{"formula": "Sc3AuSi3", "sg": "C2/m", "xc": "r²SCAN", "mean Bader basin volume V_Bader of Sc [Å3]": 11.7, "mean Bader basin volume V_Bader of Au [Å3]": 24.3, "mean Bader basin volume V_Bader of Si [Å3]": 22.0}
{"formula": "ordered LaIr2Sn0.5Si1.5", "sg": "P-4m2", "xc": "r²SCAN", "mean Bader basin volume V_Bader of La [Å3]": 19.7, "mean Bader basin volume V_Bader of Ir [Å3]": 23.0, "mean Bader basin volume V_Bader of Sn [Å3]": 16.7, "mean Bader basin volume V_Bader of Si [Å3]": 12.5}
{"formula": "CdTl2Cl2F2", "sg": "I4/mmm", "xc": "r²SCAN", "mean Bader basin volume V_Bader of Tl [Å3]": 28.8, "mean Bader basin volume V_Bader of Cd [Å3]": 14.3, "mean Bader basin volume V_Bader of Cl [Å3]": 30.7, "mean Bader basin volume V_Bader of F [Å3]": 14.1}
{"formula": "AuPt3Ba6", "sg": "P21/m", "xc": "r²SCAN", "mean Bader basin volume V_Bader of Ba [Å3]": 33.0, "mean Bader basin volume V_Bader of Pt [Å3]": 44.0, "mean Bader basin volume V_Bader of Au [Å3]": 46.0}
{"formula": "CaNiO5As", "sg": "P212121", "xc": "r2SCAN+U", "mean Bader basin volume V_Bader of Ca [Å3]": 12.0, "mean Bader basin volume V_Bader of Ni [Å3]": 7.6, "mean Bader basin volume V_Bader of As [Å3]": 7.4, "mean Bader basin volume V_Bader of O [Å3]": 13.4}
{"formula": "Zn3Cu", "sg": "Pmmn", "xc": "r²SCAN", "mean Bader basin volume V_Bader of Cu [Å3]": 13.2, "mean Bader basin volume V_Bader of Zn [Å3]": 13.1}
{"formula": "La6NiSn2", "sg": "Fm-3m", "xc": "r²SCAN", "mean Bader basin volume V_Bader of La [Å3]": 27.6, "mean Bader basin volume V_Bader of Ni [Å3]": 20.7, "mean Bader basin volume V_Bader of Sn [Å3]": 46.4}
{"formula": "Sc2AuSe", "sg": "Cmcm", "xc": "r²SCAN", "mean Bader basin volume V_Bader of Sc [Å3]": 11.4, "mean Bader basin volume V_Bader of Au [Å3]": 29.6, "mean Bader basin volume V_Bader of Se [Å3]": 29.4}
{"formula": "Ca2Ni3SnGe", "sg": "Pmma", "xc": "r²SCAN", "mean Bader basin volume V_Bader of Ca [Å3]": 14.7, "mean Bader basin volume V_Bader of Ni [Å3]": 16.2, "mean Bader basin volume V_Bader of Sn [Å3]": 27.0, "mean Bader basin volume V_Bader of Ge [Å3]": 28.7}
{"formula": "Zn4Au3La", "sg": "P4/mmm", "xc": "r²SCAN", "mean Bader basin volume V_Bader of La [Å3]": 22.4, "mean Bader basin volume V_Bader of Au [Å3]": 25.4, "mean Bader basin volume V_Bader of Zn [Å3]": 15.0}
{"formula": "Ga4Ir2NiSr", "sg": "R-3m", "xc": "r²SCAN", "mean Bader basin volume V_Bader of Sr [Å3]": 20.0, "mean Bader basin volume V_Bader of Ni [Å3]": 11.4, "mean Bader basin volume V_Bader of Ir [Å3]": 23.6, "mean Bader basin volume V_Bader of Ga [Å3]": 15.3}
{"formula": "Pu2NpK3Se6", "sg": "C2/m", "xc": "r2SCAN+rVV10", "mean Bader basin volume V_Bader of K [Å3]": 21.5, "mean Bader basin volume V_Bader of Np [Å3]": 22.3, "mean Bader basin volume V_Bader of Pu [Å3]": 21.9, "mean Bader basin volume V_Bader of Se [Å3]": 38.5}
{"formula": "ordered Ba0.6Sr0.2Ca0.2", "sg": "Cmcm", "xc": "r²SCAN", "mean Bader basin volume V_Bader of Ba [Å3]": 52.9, "mean Bader basin volume V_Bader of Sr [Å3]": 64.9, "mean Bader basin volume V_Bader of Ca [Å3]": 70.2}
{"formula": "Al4Pd3IrLa2", "sg": "P-4m2", "xc": "r²SCAN", "mean Bader basin volume V_Bader of La [Å3]": 21.6, "mean Bader basin volume V_Bader of Ir [Å3]": 28.9, "mean Bader basin volume V_Bader of Pd [Å3]": 28.3, "mean Bader basin volume V_Bader of Al [Å3]": 9.3}
{"formula": "LaSr4Te5", "sg": "I4/mmm", "xc": "r2SCAN+rVV10", "mean Bader basin volume V_Bader of Sr [Å3]": 20.4, "mean Bader basin volume V_Bader of La [Å3]": 25.7, "mean Bader basin volume V_Bader of Te [Å3]": 50.7}
{"formula": "ordered RbI0.25Br0.75", "sg": "I4/mmm", "xc": "r2SCAN+rVV10", "mean Bader basin volume V_Bader of Rb [Å3]": 30.1, "mean Bader basin volume V_Bader of I [Å3]": 60.0, "mean Bader basin volume V_Bader of Br [Å3]": 50.6}
{"formula": "Sr2CoFeO6", "sg": "I4/mmm", "xc": "r2SCAN+U", "mean Bader basin volume V_Bader of Sr [Å3]": 15.1, "mean Bader basin volume V_Bader of Co [Å3]": 7.0, "mean Bader basin volume V_Bader of Fe [Å3]": 6.6, "mean Bader basin volume V_Bader of O [Å3]": 11.7}
{"formula": "Rh3LaGe2", "sg": "Imma", "xc": "r²SCAN", "mean Bader basin volume V_Bader of La [Å3]": 20.9, "mean Bader basin volume V_Bader of Rh [Å3]": 18.4, "mean Bader basin volume V_Bader of Ge [Å3]": 14.2}
{"formula": "SnMgBaAs2", "sg": "Cmc21", "xc": "r2SCAN+rVV10", "mean Bader basin volume V_Bader of Ba [Å3]": 29.1, "mean Bader basin volume V_Bader of Mg [Å3]": 7.0, "mean Bader basin volume V_Bader of Sn [Å3]": 34.6, "mean Bader basin volume V_Bader of As [Å3]": 39.5}
{"formula": "YLa4S4", "sg": "I4/m", "xc": "r2SCAN+rVV10", "mean Bader basin volume V_Bader of La [Å3]": 25.0, "mean Bader basin volume V_Bader of Y [Å3]": 28.9, "mean Bader basin volume V_Bader of S [Å3]": 27.7}
{"formula": "Sn4Pt3NiSr2", "sg": "P-4m2", "xc": "r²SCAN", "mean Bader basin volume V_Bader of Sr [Å3]": 19.1, "mean Bader basin volume V_Bader of Ni [Å3]": 17.9, "mean Bader basin volume V_Bader of Pt [Å3]": 27.7, "mean Bader basin volume V_Bader of Sn [Å3]": 21.9}
{"formula": "BaNbB2O6", "sg": "R-3", "xc": "r²SCAN", "mean Bader basin volume V_Bader of Ba [Å3]": 24.6, "mean Bader basin volume V_Bader of Nb [Å3]": 10.3, "mean Bader basin volume V_Bader of B [Å3]": 1.7, "mean Bader basin volume V_Bader of O [Å3]": 14.9}
{"formula": "GaHf4Si3", "sg": "Pmm2", "xc": "r²SCAN", "mean Bader basin volume V_Bader of Hf [Å3]": 15.0, "mean Bader basin volume V_Bader of Ga [Å3]": 18.7, "mean Bader basin volume V_Bader of Si [Å3]": 19.8}
{"formula": "RhPd12Ag3", "sg": "P4/mmm", "xc": "r²SCAN", "mean Bader basin volume V_Bader of Rh [Å3]": 14.8, "mean Bader basin volume V_Bader of Pd [Å3]": 15.4, "mean Bader basin volume V_Bader of Ag [Å3]": 14.9}
{"formula": "Ir3S4", "sg": "C2/m", "xc": "r²SCAN", "mean Bader basin volume V_Bader of Ir [Å3]": 16.2, "mean Bader basin volume V_Bader of S [Å3]": 16.0}
{"formula": "La2O2S", "sg": "P63/mmc", "xc": "r²SCAN", "mean Bader basin volume V_Bader of La [Å3]": 19.7, "mean Bader basin volume V_Bader of O [Å3]": 15.4, "mean Bader basin volume V_Bader of S [Å3]": 30.0}
{"formula": "KNbP2O8", "sg": "C2/c", "xc": "r²SCAN", "mean Bader basin volume V_Bader of K [Å3]": 20.1, "mean Bader basin volume V_Bader of Nb [Å3]": 9.0, "mean Bader basin volume V_Bader of P [Å3]": 2.9, "mean Bader basin volume V_Bader of O [Å3]": 16.6}
{"formula": "AlAu2Mg", "sg": "Fm-3m", "xc": "r²SCAN", "mean Bader basin volume V_Bader of Mg [Å3]": 5.3, "mean Bader basin volume V_Bader of Au [Å3]": 26.3, "mean Bader basin volume V_Bader of Al [Å3]": 8.7}
{"formula": "CaC2O2N2", "sg": "R3c", "xc": "r²SCAN", "mean Bader basin volume V_Bader of Ca [Å3]": 12.6, "mean Bader basin volume V_Bader of C [Å3]": 3.9, "mean Bader basin volume V_Bader of O [Å3]": 15.0, "mean Bader basin volume V_Bader of N [Å3]": 13.2}
{"formula": "InIrSr", "sg": "C2/m", "xc": "r²SCAN", "mean Bader basin volume V_Bader of Sr [Å3]": 19.4, "mean Bader basin volume V_Bader of Ir [Å3]": 29.2, "mean Bader basin volume V_Bader of In [Å3]": 26.5}
{"formula": "Au5Ni", "sg": "Cmmm", "xc": "r²SCAN", "mean Bader basin volume V_Bader of Ni [Å3]": 11.4, "mean Bader basin volume V_Bader of Au [Å3]": 17.4}
{"formula": "YPSe", "sg": "Pnma", "xc": "r²SCAN", "mean Bader basin volume V_Bader of Y [Å3]": 14.6, "mean Bader basin volume V_Bader of P [Å3]": 22.1, "mean Bader basin volume V_Bader of Se [Å3]": 28.4}